Simulation summary

Q: What does r²SCAN give for ScTa3Mn8 (Cm, No. 8)?
A: The total magnetic moment per atom is 0.5 Bohr magnetons per atom.

Task: estimate the r2SCAN+rVV10 result for AcHgIn (P63mc, No. 186).
Answer: total magnetic moment per atom 0.0 Bohr magnetons per atom

Q: What does HSE06 give for Cs2NaMnH6(11-20) surface (P-3m1, No. 164) (12.4 Å slab)?
A: The total magnetic moment per atom is 0.2 Bohr magnetons per atom.

Q: What does r2SCAN+U give for V5(PO4)2(P2O7)2 (P21/c, No. 14)?
A: The total magnetic moment per atom is 0.1 Bohr magnetons per atom.

Q: What does r²SCAN give for MgPd4Pt35 (I4/m)?
A: The total magnetic moment per atom is 0.0 Bohr magnetons per atom.

Q: What does r²SCAN give for Sr4Bi2O (I4/mmm, No. 139)?
A: The total magnetic moment per atom is 0.0 Bohr magnetons per atom.

Task: estimate the r²SCAN result for Ti3Fe3CN5 (P3m1, No. 156).
Answer: total magnetic moment per atom 0.6 Bohr magnetons per atom

Q: What does r²SCAN give for HfFeIn5 (P4/mmm)?
A: The total magnetic moment per atom is 0.0 Bohr magnetons per atom.